Calculated properties

When Ta<sub>2</sub>CrFe (Fm-3m) (+1% biaxial strain parallel to (001)) is calculated with PET-OMat-S (machine-learned potential), the lowest ω<sub>opt</sub>(Γ) (< 0 if imaginary) is 154.4 cm^-1.
We ran r2SCAN on Y<sub>6</sub>As<sub>4</sub>PBi (C2/m) and found that its average distance d<sub>avg</sub> from As to the 6 nearest atoms is 2.930 Å and its average distance d<sub>avg</sub> from P to the 6 nearest atoms is 2.888 Å.
When ZnFe3O(PO4)3 (P21/m) is calculated with r2SCAN+U, the absolute difference between majority- and minority-spin VBM energies is 0.11 eV and the onset of opposite-spin states above the bottom of the conduction band is 0.42 eV.
When Rb<sub>3</sub>HgMn<sub>2</sub>Br<sub>9</sub> (P-3m1) is calculated with HSE06, the size of the largest magnetic moment inside any manganese atomic sphere is 4.51 Bohr magnetons.
We ran r2SCAN on HfTiFe (Imma) and found that its magnitude of the Hf spin magnetic moment with spin-orbit coupling is 0.35 Bohr magnetons, its magnitude of the Ti spin magnetic moment with spin-orbit coupling is 0.64 Bohr magnetons, its magnitude of the Fe spin magnetic moment with spin-orbit coupling is 2.01 Bohr magnetons and its total spin magnetization with SOC is 0.27 μB per formula unit.
We ran HSE06 on GdScO<sub>3</sub> (11-20) (P6<sub>3</sub>/mmc) (terminated by GdScO<sub>3</sub> over GdScO<sub>3</sub>, from the bulk band edges) and found that its valence band maximum below the vacuum level is 5.8 eV.
When non-crystalline Ga<sub>2</sub>O<sub>3</sub>–SnO<sub>2</sub> (80.2 mol% Ga<sub>2</sub>O<sub>3</sub>, 19.8 mol% SnO<sub>2</sub>) is calculated with r2SCAN+rVV10 (remark: a learned potential made the glass), the constant-volume specific heat (harmonic approximation, 500 K) is 0.563 J/(g K) and the constant-volume specific heat (harmonic approximation, 600 K) is 0.584 J/(g K).
We ran PET-OMAD-S (machine-learned potential) on Hf3RuIn2 (P4/mmm) and found that its formation energy is -0.3 eV/atom.
When ScSbO<sub>4</sub> (Cmmm) (-3% biaxial strain parallel to (010), zero out-of-plane strain) is calculated with WC, the strain energy per atom is 43.19 meV/atom and the avg. in-plane stress (+ = tension) is -20.70 GPa.
Measurements on ZrBe13 (Fm-3c) find a shear modulus of 131 GPa (D2_3), a Young's modulus of 289 GPa (D2_3), a density of 2.72 g/cm³ (cubic, theoretical density) and a bulk modulus of 122 GPa (D2_3). We ran r2SCAN on ZrBe<sub>13</sub> (Fm-3c) and found that its modulus of rigidity is 141 GPa, its Young's modulus is 308 GPa, its lateral contraction ratio ν is 0.10, its calculated density is 2.77 g/cm3, its bulk modulus −V(∂P/∂V) is 127 GPa and its elastic anisotropy index Aᵁ is 0.04.
We ran r2SCAN on RhNb<sub>3</sub>S<sub>6</sub> (P6<sub>3</sub>22) and found that its Rh 4d orbital occupancy per atom is 7.9, its mean energy of the filled rhodium 4d states measured from the Fermi level is -3.36 eV, its Nb 4d orbital occupancy per atom is 4.2, its S 3p orbital occupancy per atom is 4.4 and its mean energy of the filled sulfur 3p states measured from the Fermi level is -4.47 eV.
We ran r2SCAN on Sc<sub>3</sub>Pd<sub>2</sub>CuIn<sub>3</sub> (P-62m) and found that its modulus of rigidity is 47.9 GPa, its Young's modulus is 125 GPa, its lateral contraction ratio ν is 0.30, its calculated density is 7.38 g/cm3, its bulk modulus −V(∂P/∂V) is 102 GPa and its elastic anisotropy index Aᵁ is 0.38.
We ran PET-OMAD-S (machine-learned potential) on Ag<sub>8</sub>Sn (I4/mmm) and found that its stiffness matrix element C44 is 41.02 GPa, its Poisson's ratio (Voigt–Reuss–Hill average) is 0.361, its polycrystalline P-wave velocity is 3.756 km/s, its isotropic aggregate V<sub>S</sub> is 1.751 km/s and its Debye temperature Θ<sub>D</sub> from the average sound velocity is 227.1 K.
When PrNiIn (11-21) (P-62m) is calculated with RPBE, the RPBE E<sub>ads</sub>(H<sub>2</sub>S, molecular) is -0.33 eV.
We ran r2SCAN on CaLaMnSbO<sub>6</sub> (Pc) and found that its largest local moment is 4.13 Bohr magnetons, its magnetisation μ<sub>0M</sub> is 0.00 T and its energy of the lowest non-ferromagnetic order relative to the ferromagnetic state is -20 meV per magnetic atom.
When infinite-layer SrCuO<sub>2</sub> is calculated with r2SCAN, the modulus of rigidity is 74 GPa and the Young's modulus is 185 GPa.
When C<sub>6</sub>H<sub>18</sub>I<sub>6</sub>N<sub>2</sub>Pb (P2<sub>1</sub>/c) is calculated with r2SCAN+rVV10, the in-plane electron effective mass is 0.38 m_e, the conduction-band density-of-states effective mass is 1.0 m_e, the N<sub>C</sub> (300 K) is 2.5e+19 cm^-3, the energy difference between the first and second conduction bands is 0.10 eV, the hole effective mass is 0.71 m_e and the in-plane hole effective mass is 0.50 m_e.
We ran PBEsol0 on BaSrCa<sub>2</sub>Sb<sub>2</sub>O (I4mm) (-3.6% biaxial strain parallel to (001)) and found that its computed energy band gap is 1.6 eV.
We ran PBEsol on Co<sub>4</sub>Pt<sub>3</sub>Pd<sub>2</sub>Ni (110) (P4/mmm) (3.8 Å thin film) and found that its D(E) averaged from about 0.2 eV below to about 0.2 eV above E<sub>F</sub> is 1.512 states/eV per atom, its DOS spin polarization near E<sub>F</sub> is -69.60 % and its maximum site-projected spin moment is 2.067 Bohr magnetons.
We ran r2SCAN on non-crystalline Si<sub>0.76</sub>Y<sub>0.24</sub>O<sub>0.43</sub>N<sub>0.96</sub> (remark: a learned potential made the glass) and found that its zero-frequency dielectric constant is 10.675.
When ScMn2SiC (Cmcm) is calculated with r2SCAN, the zz component of the Sc electric-field-gradient tensor in its principal axis system is 0.45 ×10²¹ V/m², the asymmetry parameter of the electric field gradient at Sc is 0.79, the size of the Sc NMR quadrupolar coupling C<sub>Q</sub> is 2.38 MHz, the highest ν<sub>NQR</sub>(Sc) is 0.476 MHz, the zz component of the Mn electric-field-gradient tensor in its principal axis system is 2.77 ×10²¹ V/m² and the asymmetry parameter of the electric field gradient at Mn is 0.91.
We ran r2SCAN with HSE06 band edges on an O vacancy defect in Ba<sub>2</sub>LaNbO<sub>6</sub> (C2/m) (on the 4i (0.27, 0, 0.2) site) (remark: further charges may be stable) and found that its ZPL energy for hole capture by the +1 charge state is 3.73 eV, its lattice relaxation energy for hole capture by the +1 charge state is 0.97 eV, its mean phonon energy ħω for hole capture at q = +1 is 50 meV, its lower bound on the Huang–Rhys factor S for hole capture in charge state +1 is 19.3, its classical barrier for nonradiative hole capture in charge state +1 is 1.97 eV and its photoluminescence peak energy for radiative recombination of a valence-band hole with the defect in charge state +1 is 2.76 eV.
We ran r2SCAN+rVV10 on hexagonal Ta<sub>2</sub>GaC (0001) on orthorhombic MgGeN<sub>2</sub> (010) and found that its shortest nearest-neighbour distance across the interface is 2.00 Å and its interfacial dipole is 1.60 eV.
When MgCd<sub>2</sub>SSe<sub>2</sub> (Imm2) is calculated with PBEsol, the V/N is 26 Å³ per atom.